Simulation summary

Q: What does BEEF-vdW give for NiWO4 (P21/c) (remark: other calculations of this phase find no net moment)?
A: The net magnetic moment is 1.99 μB per formula unit.

Task: estimate the r2SCANh result for Cu16B16PoS31 (#3).
Answer: net magnetic moment 0.00 μB per formula unit

Task: estimate the r2SCAN meta-GGA result for Mg2Fe3Ni9P7 (#174).
Answer: net magnetic moment 0.00 μB per formula unit

Task: estimate the r2SCAN+rVV10 result for La3NTe (#62).
Answer: net magnetic moment 0.00 μB per formula unit

Q: What does r2SCAN+D4 give for N2TeS2Cl2 (#15)?
A: The net magnetic moment is 0.00 μB per formula unit.

Q: What does r2SCAN+U give for Sr2CoTcO6 (P-1)?
A: The net magnetic moment is 0.00 μB per formula unit.

Task: estimate the PBE+U result for LiYCr3O8 (#156) (remark: another spin order may be lower).
Answer: net magnetic moment 6.01 μB per formula unit

Task: estimate the r2SCAN meta-GGA result for AgSnF6 (P21/c).
Answer: net magnetic moment 0.00 μB per formula unit

Q: What does r2SCAN meta-GGA give for Ti2AlN (#166)?
A: The net magnetic moment is 0.00 μB per formula unit.

Task: estimate the r2SCAN meta-GGA result for ScCu3ZnIn (#160).
Answer: net magnetic moment 0.00 μB per formula unit

Task: estimate the r2SCAN meta-GGA result for Gd5Ge3C (P63/mcm).
Answer: net magnetic moment 0.00 μB per formula unit

Task: estimate the r2SCAN meta-GGA result for NaLi5Sb2 (P4/mmm).
Answer: net magnetic moment 0.00 μB per formula unit

Task: estimate the r2SCAN+rVV10 result for CaTl2Pb2 (#12).
Answer: net magnetic moment 0.00 μB per formula unit

Q: What does GGA-PBEsol give for titanium monosulfide (TiS) (#194)?
A: The net magnetic moment is 0.00 μB per formula unit.

Task: estimate the r2SCAN meta-GGA result for Pt15Sc16VO56 (#166) (remark: the magnetic order is undecided).
Answer: net magnetic moment 1.00 μB per formula unit

Task: estimate the r2SCAN+rVV10 result for Na3Cd11 (#71).
Answer: net magnetic moment 0.00 μB per formula unit

Q: What does WC give for LiCo3Fe3SiGe3 (#160) (remark: another spin order may be lower)?
A: The net magnetic moment is 5.96 μB per formula unit.

Q: What does r2SCAN meta-GGA give for Mn2C (#58)?
A: The net magnetic moment is 5.31 μB per formula unit.

Q: What does r2SCAN meta-GGA give for A15 niobium-germanium (#223)?
A: The net magnetic moment is 0.6 μB per formula unit.

Task: estimate the r2SCAN meta-GGA result for BaZn2N2 (Pnma).
Answer: net magnetic moment 0.00 μB per formula unit

Q: What does r2SCAN+rVV10 give for Na2BiSb (P21/c)?
A: The net magnetic moment is 0.00 μB per formula unit.

Q: What does r2SCAN meta-GGA give for Mn2Cu3Ga (#166)?
A: The net magnetic moment is 0.00 μB per formula unit.

Task: estimate the r2SCAN meta-GGA result for MgTi4C3N2 (P3m1).
Answer: net magnetic moment 0.00 μB per formula unit

Q: What does r2SCAN meta-GGA give for Ag4O3 (#15)?
A: The net magnetic moment is 0.00 μB per formula unit.

Task: estimate the vdW-DF-cx result for FePd2Cu (#69) (remark: another spin order may be lower).
Answer: net magnetic moment 3.78 μB per formula unit

Task: estimate the r2SCAN+rVV10 result for Cs3Li3As2 (R-3m).
Answer: net magnetic moment 0.00 μB per formula unit

Task: estimate the r2SCAN+rVV10 result for KZr2In3 (#139).
Answer: net magnetic moment 0.00 μB per formula unit

Task: estimate the r2SCAN meta-GGA result for RaSr2MgSi2O8 (P-3m1).
Answer: net magnetic moment 0.00 μB per formula unit

Task: estimate the HSE06 hybrid DFT result for strontium peroxide (SrO2) (#139).
Answer: net magnetic moment 0.00 μB per formula unit

Task: estimate the PBEsol+SOC result for NpS (Pm-3m) (remark: another spin order may be lower).
Answer: net magnetic moment 4.09 μB per formula unit

Q: What does r2SCAN meta-GGA give for DyFe2Al (P-3m1) (remark: 4f moments left out)?
A: The net magnetic moment is 4.30 μB per formula unit.

Task: estimate the r2SCAN meta-GGA result for Cu2CdGeSeS3 (#8).
Answer: net magnetic moment 0.00 μB per formula unit